Task: estimate the DFT (r2SCAN) result for triclinic Ba₈BiCa₇GdMo₇O₄₈Sr₈ (P1, #1).
Answer: volume of the conventional unit cell 1160 Å³ and number of atoms in the cell 80

Task: estimate the MACE-MPA-0+D3(BJ) (machine-learned potential) result for monoclinic Hf₄N₄O₆TiZr (Cm, #8).
Answer: volume of the conventional unit cell 438.7 Å³, number of atoms in the cell 32 and volume per atom 13.71 Å³

Q: What does PBE+U give for orthorhombic AuCoNa₄O₅ (Cmcm, #63)?
A: The volume of the conventional unit cell (Z = 4) is 594.4 Å³ and the volume per atom is 13.51 Å³.

Q: What does PET-OMat-S+D3(BJ) (machine-learned potential) give for triclinic C₂₆H₁₀N₄ (P1̄, #2)?
A: The volume of the conventional unit cell is 427.3 Å³, the number of formula units Z is 1 and the volume per atom is 10.68 Å³.

Q: What does DFT (PBEsol) give for hexagonal InPt₂Tb (P6₃/mmc, #194)?
A: The volume of the conventional unit cell is 157.8 Å³ and the number of formula units Z is 2.

Q: What does PBE+D3 give for cubic Laves phase Fe₂Lu?
A: The volume of the conventional unit cell is 351.1 Å³ and the number of formula units Z is 8.

Task: estimate the WC result for cubic Ba₂O₆PbSn (Fm3̄m, #225).
Answer: volume of the conventional unit cell 610.4 Å³, number of atoms in the cell 40 and volume per atom 15.26 Å³

Task: estimate the DFT (r2SCAN) result for KMg4BiAs2 (P4/mmm).
Answer: volume of the conventional unit cell 224.1 Å³, number of atoms in the cell 8 and volume per atom 28.01 Å³

Task: estimate the DFT (r2SCAN) result for orthorhombic La₂Mg₅ (Ibam, #72).
Answer: volume of the conventional unit cell 799.1 Å³ and number of formula units Z 4

Task: estimate the r2SCAN+rVV10 result for trigonal As₂Lu₃Te (P3̄m1, #164).
Answer: volume of the conventional unit cell 144.0 Å³ and number of atoms in the cell 6

Q: What does DFT (PBEsol) give for rhombohedral GaHf₂O (R3m, #160)?
A: The volume of the conventional unit cell (hexagonal axes) is 180.7 Å³ and the number of atoms in the cell is 12.

Q: What does r2SCAN+rVV10 give for Cu4OI2 (Cm)?
A: The volume of the conventional unit cell (Z = 8) is 1159 Å³ and the volume per atom is 20.70 Å³.

Q: What does SevenNet-0 (machine-learned potential) give for GeSiO4 (Cmmm)?
A: The volume of the conventional unit cell is 106.4 Å³, the number of formula units Z is 2 and the volume per atom is 8.865 Å³.

Task: estimate the DFT (r2SCAN) result for tetragonal F₄HgPb (I4/mcm, #140).
Answer: volume of the conventional unit cell 380.6 Å³ and number of formula units Z 4

Task: estimate the r2SCAN+rVV10 result for orthorhombic Ag₂KP (Fddd, #70).
Answer: volume of the conventional unit cell (Z = 8) 943.4 Å³

Task: estimate the BLYP result for double perovskite Ba2ScNbO6 (Fm-3m).
Answer: volume of the conventional unit cell 589.8 Å³ and number of formula units Z 4